{"formula": "tetragonal strontium rhodium palladium germanide (SrRhPdGe₂)", "sg": "I4̄m2", "xc": "DFT-r2SCAN", "cell volume (Z = 2) [Å³]": 194.2}
{"formula": "Nb2SbAu9", "sg": "P-3m1", "xc": "r2SCAN+D3(BJ)-ATM", "unit cell volume (Z = 1) [Å³]": 219.5}
{"formula": "cubic barium iridium tantalum oxide (Ba₂IrTaO₆)", "sg": "Fm3̄m", "xc": "DFT-PBEsol", "volume of the unit cell [Å³]": 523.2, "number of formula units Z": 4, "volume per atom [Å³]": 13.08}
{"formula": "D019 InNi₃", "xc": "DFT-r2SCAN", "volume of the conventional unit cell [Å³]": 101.5, "number of atoms in the cell": 8}
{"formula": "NaLaVO4", "sg": "P4/nmm", "xc": "DFT-HSE06", "remark": "not the ground state", "conventional cell volume [Å³]": 178.5, "number of formula units Z": 2}
{"formula": "tetragonal As₂Ba₂OSr₂", "sg": "I4/mmm", "xc": "SevenNet-0 (machine-learned potential)", "unit-cell volume [Å³]": 421.9, "number of formula units Z": 2}
{"formula": "orthorhombic intermetallic MgIn₂GaSn₂", "sg": "Ibam", "xc": "PET-OMat-S (machine-learned potential)", "cell volume V [Å³]": 635.3, "number of atoms in the cell": 24}
{"formula": "orthorhombic barium iron telluride (BaFe₂Te₃)", "sg": "Amm2", "xc": "r2SCAN+rVV10", "volume of the unit cell [Å³]": 721.9, "number of formula units Z": 4, "volume per atom [Å³]": 30.08}
{"formula": "trigonal magnesium indium vanadium chloride (MgInVCl₆)", "sg": "P312", "xc": "r2SCAN+rVV10", "cell volume V (9 atoms) [Å³]": 214.0}
{"formula": "orthorhombic barium hafnium sulfide (Ba₃Hf₂S₇)", "sg": "Cmmm", "xc": "r2SCAN+rVV10", "cell volume V [Å³]": 617.5, "number of atoms in the cell": 24}
{"formula": "hexagonal intermetallic SrZnSn", "sg": "P6₃/mmc", "xc": "DFT-PBE", "unit cell volume (Z = 2) [Å³]": 172.1}
{"formula": "hexagonal barium gold indium germanide (Ba₃AuIn₃Ge₂)", "sg": "P6̄2m", "xc": "DFT-r2SCAN", "conventional cell volume [Å³]": 263.4, "number of atoms in the cell": 9, "volume per atom [Å³]": 29.27}
{"formula": "rhombohedral magnesium scandium iridium oxide (Mg₈Sc₁₅IrO₃₂)", "sg": "R3̄m", "xc": "r2SCAN0", "cell volume (hexagonal axes) [Å³]": 1967, "number of formula units Z": 3}
{"formula": "hexagonal lanthanum cadmium silicide (LaCdSi)", "sg": "P6₃/mmc", "xc": "DFT-HSE06", "unit cell volume [Å³]": 150.0, "number of formula units Z": 2}
{"formula": "monoclinic CN₃Ta₄", "sg": "Pm", "xc": "MACE-MPA-0 (machine-learned potential)", "volume of the conventional unit cell [Å³]": 94.87, "number of formula units Z": 1, "volume per atom [Å³]": 11.86}
{"formula": "ordered Hf₀.₅Zr₀.₅O₂", "sg": "I4₁/a", "xc": "WC", "unit-cell volume [Å³]": 265.2, "number of atoms in the cell": 24}